Calculated properties

Formula	Symmetry	Functional	Result
hexagonal Mg2RhSn	P6_3/mmc, #194	r²SCAN	energy above the convex hull 0.0 meV atom⁻¹; cohesive energy (E_coh) 3.51 eV per atom; density of states at the Fermi level 0.33 per eV per atom; unenhanced Sommerfeld coefficient γ 3.12 mJ/(mol K²); mass density 5.85 g/cm^3; E_form (SOC) -0.477 eV per atom
Zr3NiIrPdAl3	P-6	r²SCAN	energy above the convex hull 0.0 meV atom⁻¹; cohesive energy (E_coh) 5.70 eV per atom; density of states at the Fermi level 0.35 per eV per atom; unenhanced Sommerfeld coefficient γ 7.47 mJ/(mol K²); mass density 7.74 g/cm^3; E_form (SOC) -0.846 eV per atom
monoclinic Ca3In2Ge4	C2/m, #12	r²SCAN	energy above the convex hull 72 meV atom⁻¹; cohesive energy (E_coh) 3.45 eV per atom; density of states at the Fermi level 0.12 per eV per atom; unenhanced Sommerfeld coefficient γ 2.43 mJ/(mol K²); mass density 4.85 g/cm^3
orthorhombic Ca2NiRh2	Immm, #71	r²SCAN	energy above the convex hull 60 meV atom⁻¹; cohesive energy (E_coh) 4.25 eV per atom; density of states at the Fermi level 0.53 per eV per atom; unenhanced Sommerfeld coefficient γ 6.30 mJ/(mol K²); mass density 5.90 g/cm^3
tetragonal Ta4Ni4Ir5	I4/m, #87	r²SCAN	energy above the convex hull 76 meV atom⁻¹; cohesive energy (E_coh) 7.12 eV per atom; density of states at the Fermi level 0.48 per eV per atom; unenhanced Sommerfeld coefficient γ 14.6 mJ/(mol K²); mass density 17.2 g/cm^3; E_form (SOC) -0.503 eV per atom
monoclinic Ho2RhGe2	C2/m, #12	r²SCAN	energy above the convex hull 0.0 meV atom⁻¹; density of states at the Fermi level 0.39 per eV per atom; unenhanced Sommerfeld coefficient γ 4.55 mJ/(mol K²); mass density 9.51 g/cm^3
tetragonal TiNiRhSn	I-4m2, #119	r²SCAN	energy above the convex hull 68 meV atom⁻¹; cohesive energy (E_coh) 5.08 eV per atom; density of states at the Fermi level 0.19 per eV per atom; unenhanced Sommerfeld coefficient γ 1.76 mJ/(mol K²); mass density 9.12 g/cm^3; E_form (SOC) -0.563 eV per atom
La12Fe6Bi	Im-3	r²SCAN	energy above the convex hull 166 meV atom⁻¹; cohesive energy (E_coh) 4.06 eV per atom; density of states at the Fermi level 0.82 per eV per atom; unenhanced Sommerfeld coefficient γ 36.9 mJ/(mol K²); mass density 6.59 g/cm^3; E_form (SOC) 0.024 eV per atom
orthorhombic TiRuP	Pnma, #62	r²SCAN	energy above the convex hull 0.0 meV atom⁻¹; cohesive energy (E_coh) 5.90 eV per atom; density of states at the Fermi level 0.72 per eV per atom; unenhanced Sommerfeld coefficient γ 5.10 mJ/(mol K²); mass density 7.28 g/cm^3
monoclinic CaLaBr4	C2/c, #15	r2SCAN+rVV10	energy above the convex hull 23 meV atom⁻¹; cohesive energy (E_coh) 4.23 eV per atom; density of states at the Fermi level 0.12 per eV per atom; unenhanced Sommerfeld coefficient γ 1.74 mJ/(mol K²); mass density 4.62 g/cm^3
tetragonal ZrRh5Ga4	P4/mmm, #123	r²SCAN	energy above the convex hull 50 meV atom⁻¹; cohesive energy (E_coh) 5.19 eV per atom; density of states at the Fermi level 0.34 per eV per atom; unenhanced Sommerfeld coefficient γ 8.0 mJ/(mol K²); mass density 10.28 g/cm^3
Cr8Ru	I4/mmm	r²SCAN	energy above the convex hull 49 meV atom⁻¹; cohesive energy (E_coh) 3.75 eV per atom; density of states at the Fermi level 0.26 per eV per atom; unenhanced Sommerfeld coefficient γ 5.49 mJ/(mol K²); mass density 7.34 g/cm^3
tetragonal La5AuGe2	I4/mcm, #140	r²SCAN	energy above the convex hull 63 meV atom⁻¹; cohesive energy (E_coh) 4.60 eV per atom; density of states at the Fermi level 0.64 per eV per atom; unenhanced Sommerfeld coefficient γ 12.08 mJ/(mol K²); mass density 7.53 g/cm^3; E_form (SOC) -0.754 eV per atom
monoclinic Ti3Zn2Al4	C2/m, #12	r²SCAN	energy above the convex hull 50 meV atom⁻¹; cohesive energy (E_coh) 3.85 eV per atom; density of states at the Fermi level 0.39 per eV per atom; unenhanced Sommerfeld coefficient γ 8.19 mJ/(mol K²); mass density 4.55 g/cm^3
monoclinic Au5Si2Te7	C2, #5	r2SCAN+rVV10	energy above the convex hull 95 meV atom⁻¹; cohesive energy (E_coh) 3.29 eV per atom; density of states at the Fermi level 0.32 per eV per atom; unenhanced Sommerfeld coefficient γ 10.5 mJ/(mol K²); mass density 7.91 g/cm^3; E_form (SOC) 0.025 eV per atom
orthorhombic Y4NiGa3	Pmm2, #25	r²SCAN	energy above the convex hull 47 meV atom⁻¹; cohesive energy (E_coh) 4.33 eV per atom; density of states at the Fermi level 0.68 per eV per atom; unenhanced Sommerfeld coefficient γ 12.80 mJ/(mol K²); mass density 5.63 g/cm^3
GeP3	Pmm2	r²SCAN	energy above the convex hull 132 meV atom⁻¹; cohesive energy (E_coh) 3.39 eV per atom; density of states at the Fermi level 0.29 per eV per atom; unenhanced Sommerfeld coefficient γ 2.76 mJ/(mol K²); mass density 4.00 g/cm^3
Nb2VC2	C2/m	r²SCAN	energy above the convex hull 39 meV atom⁻¹; cohesive energy (E_coh) 7.16 eV per atom; density of states at the Fermi level 0.41 per eV per atom; unenhanced Sommerfeld coefficient γ 4.85 mJ/(mol K²); mass density 7.09 g/cm^3
tetragonal VFe5	P4/mmm, #123	r²SCAN	energy above the convex hull 25 meV atom⁻¹; cohesive energy (E_coh) 4.73 eV per atom; density of states at the Fermi level 0.50 per eV per atom; unenhanced Sommerfeld coefficient γ 7.08 mJ/(mol K²); mass density 7.65 g/cm^3
monoclinic Pd8Pt2In	C2/m, #12	r²SCAN	energy above the convex hull 5 meV atom⁻¹; cohesive energy (E_coh) 4.43 eV per atom; density of states at the Fermi level 1.30 per eV per atom; unenhanced Sommerfeld coefficient γ 33.7 mJ/(mol K²); mass density 13.37 g/cm^3; E_form (SOC) -0.204 eV per atom
tetragonal InGa2Te4	I-42m, #121	r2SCAN+rVV10	energy above the convex hull 105 meV atom⁻¹; cohesive energy (E_coh) 2.98 eV per atom; density of states at the Fermi level 0.34 per eV per atom; unenhanced Sommerfeld coefficient γ 5.67 mJ/(mol K²); mass density 5.54 g/cm^3; E_form (SOC) -0.296 eV per atom
MgW2Rh9	P4/mmm	r²SCAN	energy above the convex hull 6 meV atom⁻¹; cohesive energy (E_coh) 5.84 eV per atom; density of states at the Fermi level 0.63 per eV per atom; unenhanced Sommerfeld coefficient γ 17.8 mJ/(mol K²); mass density 12.88 g/cm^3; E_form (SOC) -0.278 eV per atom
orthorhombic CaYCu3	Cmcm, #63	r²SCAN	energy above the convex hull 30 meV atom⁻¹; cohesive energy (E_coh) 3.74 eV per atom; density of states at the Fermi level 0.63 per eV per atom; unenhanced Sommerfeld coefficient γ 7.50 mJ/(mol K²); mass density 5.20 g/cm^3
orthorhombic LaAu3In	Cmcm, #63	r²SCAN	energy above the convex hull 57 meV atom⁻¹; cohesive energy (E_coh) 3.97 eV per atom; density of states at the Fermi level 0.49 per eV per atom; unenhanced Sommerfeld coefficient γ 5.80 mJ/(mol K²); mass density 12.07 g/cm^3; E_form (SOC) -0.661 eV per atom